First-principles data

Task: estimate the r²SCAN+rVV10 result for C₄H₆Cl₄N₂Te in P1̄.
Answer: mean Bader charge on carbon atoms 0.53 e, mean Bader charge on hydrogen atoms 0.12 e, mean Bader charge on nitrogen atoms -1.38 e, mean Bader charge on tellurium atoms 1.98 e and mean Bader charge on chlorine atoms -0.51 e

Q: What does r²SCAN give for YScCuAl in F-43m?
A: The mean Bader charge on yttrium atoms is 1.46 e, the mean Bader charge on scandium atoms is 1.44 e, the mean Bader charge on copper atoms is -1.27 e and the mean Bader charge on aluminum atoms is -1.63 e.

Q: What does r²SCAN give for YNiAl in P-62m?
A: The mean Bader charge on yttrium atoms is 1.55 e, the mean Bader charge on nickel atoms is -2.04 e and the mean Bader charge on aluminum atoms is 0.49 e.

Task: estimate the r²SCAN result for Ca2La3Sb3O14 in R-3m.
Answer: mean Bader charge on calcium atoms 1.61 e, mean Bader charge on lanthanum atoms 2.18 e, mean Bader charge on antimony atoms 3.06 e and mean Bader charge on oxygen atoms -1.35 e

Task: estimate the r²SCAN result for indium monosulfide in Pnnm.
Answer: mean Bader charge on indium atoms 0.97 e and mean Bader charge on sulfur atoms -0.97 e

Q: What does r²SCAN+rVV10 give for C₁₁H₁₁BrN₂O₂ in P2₁?
A: The mean Bader charge on carbon atoms is 0.33 e, the mean Bader charge on hydrogen atoms is 0.15 e, the mean Bader charge on oxygen atoms is -1.27 e, the mean Bader charge on nitrogen atoms is -1.30 e and the mean Bader charge on bromine atoms is -0.10 e.

Q: What does r²SCAN give for Ni₉SnGe₂ in P4/mmm?
A: The mean Bader charge on nickel atoms is -0.11 e, the mean Bader charge on tin atoms is 0.60 e and the mean Bader charge on germanium atoms is 0.21 e.

Q: What does r²SCAN+U give for LiSrPuCl₆ in P3̄1c?
A: The mean Bader charge on lithium atoms is 0.92 e, the mean Bader charge on strontium atoms is 1.66 e, the mean Bader charge on plutonium atoms is 2.08 e and the mean Bader charge on chlorine atoms is -0.78 e.

Q: What does r²SCAN give for Hf₄C₂N in C2/m?
A: The mean Bader charge on hafnium atoms is 1.58 e, the mean Bader charge on carbon atoms is -2.18 e and the mean Bader charge on nitrogen atoms is -1.96 e.

Q: What does r²SCAN give for HfPdGa in P6̄2m?
A: The mean Bader charge on hafnium atoms is 1.71 e, the mean Bader charge on palladium atoms is -1.53 e and the mean Bader charge on gallium atoms is -0.18 e.

Task: estimate the r²SCAN result for Mg₂NiP in Amm2.
Answer: mean Bader charge on magnesium atoms 1.58 e, mean Bader charge on nickel atoms -1.44 e and mean Bader charge on phosphorus atoms -1.72 e

Task: estimate the r²SCAN+U result for UNb₂O₆ in C2/m.
Answer: mean Bader charge on uranium atoms 2.70 e, mean Bader charge on niobium atoms 2.43 e and mean Bader charge on oxygen atoms -1.26 e

Q: What does r²SCAN+rVV10 give for C₁₄H₁₀Br₂N₂ in P2₁/c?
A: The mean Bader charge on carbon atoms is 0.07 e, the mean Bader charge on hydrogen atoms is 0.08 e, the mean Bader charge on nitrogen atoms is -0.82 e and the mean Bader charge on bromine atoms is -0.10 e.

Q: What does r²SCAN give for Ag2Cd(CO3)2 in R-3?
A: The mean Bader charge on silver atoms is 0.71 e, the mean Bader charge on cadmium atoms is 1.45 e, the mean Bader charge on carbon atoms is 2.35 e and the mean Bader charge on oxygen atoms is -1.26 e.

Q: What does r²SCAN give for AgZnF5 in P-1?
A: The mean Bader charge on silver atoms is 1.56 e, the mean Bader charge on zinc atoms is 1.59 e and the mean Bader charge on fluorine atoms is -0.63 e.

Task: estimate the r²SCAN+rVV10 result for Tl2Ge2S5 in C2/c.
Answer: mean Bader charge on thallium atoms 0.65 e, mean Bader charge on germanium atoms 1.41 e and mean Bader charge on sulfur atoms -0.83 e

Q: What does r²SCAN give for Y₃Mg₃PtCuZn in P6̄?
A: The mean Bader charge on yttrium atoms is 1.55 e, the mean Bader charge on magnesium atoms is 1.28 e, the mean Bader charge on platinum atoms is -3.15 e, the mean Bader charge on copper atoms is -3.05 e and the mean Bader charge on zinc atoms is -2.29 e.

Task: estimate the r²SCAN result for Sc₄GaC₂Sb in P6̄m2.
Answer: mean Bader charge on scandium atoms 1.65 e, mean Bader charge on gallium atoms -1.21 e, mean Bader charge on carbon atoms -2.22 e and mean Bader charge on antimony atoms -0.97 e

Q: What does r²SCAN give for Na₃MoO₄F in Pnma?
A: The mean Bader charge on sodium atoms is 0.90 e, the mean Bader charge on molybdenum atoms is 2.69 e, the mean Bader charge on oxygen atoms is -1.12 e and the mean Bader charge on fluorine atoms is -0.89 e.

Task: estimate the r²SCAN result for Ca₃Co₂Ge₄ in C2/m.
Answer: mean Bader charge on calcium atoms 1.36 e, mean Bader charge on cobalt atoms -0.33 e and mean Bader charge on germanium atoms -0.86 e

Q: What does r²SCAN give for Nb5H4 in I4/m?
A: The mean Bader charge on niobium atoms is 0.57 e and the mean Bader charge on hydrogen atoms is -0.72 e.

Q: What does r²SCAN give for Ta₅Nb₄Pd in P4/mmm?
A: The mean Bader charge on tantalum atoms is 0.15 e, the mean Bader charge on niobium atoms is 0.12 e and the mean Bader charge on palladium atoms is -1.22 e.

Task: estimate the r²SCAN+U+rVV10 result for Tl₂CoCl₄ in P2₁/m.
Answer: mean Bader charge on thallium atoms 0.77 e, mean Bader charge on cobalt atoms 1.19 e and mean Bader charge on chlorine atoms -0.68 e

Task: estimate the r²SCAN result for Zn₂Ga₂Sn in I4/mmm.
Answer: mean Bader charge on zinc atoms 0.08 e, mean Bader charge on gallium atoms -0.23 e and mean Bader charge on tin atoms 0.29 e

Q: What does r²SCAN+rVV10 give for C₁₀H₆F₃LiN₆ in P1̄?
A: The mean Bader charge on lithium atoms is 0.90 e, the mean Bader charge on carbon atoms is 0.83 e, the mean Bader charge on nitrogen atoms is -1.31 e, the mean Bader charge on hydrogen atoms is 0.11 e and the mean Bader charge on fluorine atoms is -0.68 e.

Q: What does r²SCAN give for Pd₆Ag₅As in Immm?
A: The mean Bader charge on palladium atoms is -0.12 e, the mean Bader charge on silver atoms is 0.10 e and the mean Bader charge on arsenic atoms is 0.24 e.

Task: estimate the r²SCAN+rVV10 result for Sn₃P₂Se₆ in P3̄.
Answer: mean Bader charge on tin atoms 0.97 e, mean Bader charge on phosphorus atoms 0.28 e and mean Bader charge on selenium atoms -0.58 e

Task: estimate the r²SCAN+U+rVV10 result for CuPt₂F₁₂ in P1̄.
Answer: mean Bader charge on copper atoms 1.53 e, mean Bader charge on platinum atoms 2.28 e and mean Bader charge on fluorine atoms -0.51 e

Task: estimate the r²SCAN+U result for Rb3FeF6 in Fm-3m.
Answer: mean Bader charge on rubidium atoms 0.91 e, mean Bader charge on iron atoms 2.13 e and mean Bader charge on fluorine atoms -0.81 e

Task: estimate the r²SCAN result for HfTi₂Ni₂Pd₂As₄ in Pm.
Answer: mean Bader charge on hafnium atoms 1.78 e, mean Bader charge on titanium atoms 1.44 e, mean Bader charge on nickel atoms -0.14 e, mean Bader charge on palladium atoms -0.46 e and mean Bader charge on arsenic atoms -0.87 e

Q: What does r²SCAN+rVV10 give for C₁₇H₁₈N₂O in P1̄?
A: The mean Bader charge on carbon atoms is 0.10 e, the mean Bader charge on hydrogen atoms is 0.08 e, the mean Bader charge on oxygen atoms is -1.23 e and the mean Bader charge on nitrogen atoms is -0.90 e.

Q: What does r²SCAN give for Sc3Mn2Ga9 in Immm?
A: The mean Bader charge on scandium atoms is 1.49 e, the mean Bader charge on manganese atoms is 0.16 e and the mean Bader charge on gallium atoms is -0.53 e.